Computed values

Q: What does r2SCAN give for AuTc(PO₄)₂ [P1̄, #2]?
A: The Nv at 300 K is 3.1e+19 cm^-3, the spacing between the uppermost valence band and the next one of like spin is 0.45 eV and the energy separation between the spin-up and spin-down valence-band maxima is 0.21 eV.

Task: estimate the r²SCAN+U result for CuMg₃₀MnO₃₂ [P4/mmm, #123].
Answer: Nv at 300 K 4.8e+20 cm^-3, spacing between the uppermost valence band and the next one of like spin 0.00 eV and energy separation between the spin-up and spin-down valence-band maxima 0.66 eV

Q: What does r²SCAN+rVV10 give for C₁₂H₁₄CoF₂N₂O₈ [C2/m, #12]?
A: The Nv at 300 K is 4.1e+20 cm^-3, the spacing between the uppermost valence band and the next one of like spin is 0.15 eV and the energy separation between the spin-up and spin-down valence-band maxima is 0.46 eV.

Q: What does r²SCAN+U give for CrP2O7 [P21]?
A: The Nv at 300 K is 6.1e+20 cm^-3, the spacing between the uppermost valence band and the next one of like spin is 0.00 eV and the energy separation between the spin-up and spin-down valence-band maxima is 0.41 eV.

Q: What does r2SCAN give for Rb3La3NpO8 [R-3m]?
A: The Nv at 300 K is 1.5e+21 cm^-3, the spacing between the uppermost valence band and the next one of like spin is 0.00 eV and the energy separation between the spin-up and spin-down valence-band maxima is 2.46 eV.

Q: What does r²SCAN+rVV10 give for C₉H₁₈Cu₂N₇ [P1̄, #2]?
A: The Nv at 300 K is 3.3e+20 cm^-3, the spacing between the uppermost valence band and the next one of like spin is 0.00 eV and the energy separation between the spin-up and spin-down valence-band maxima is 0.15 eV.

Q: What does r²SCAN+U give for LiPbWF8 [I-4]?
A: The Nv at 300 K is 9.9e+19 cm^-3, the spacing between the uppermost valence band and the next one of like spin is 1.80 eV and the energy separation between the spin-up and spin-down valence-band maxima is 1.71 eV.

Q: What does r²SCAN+U give for Mn(PO₄)F [P1̄, #2]?
A: The Nv at 300 K is 2.1e+20 cm^-3, the spacing between the uppermost valence band and the next one of like spin is 0.02 eV and the energy separation between the spin-up and spin-down valence-band maxima is 0.07 eV.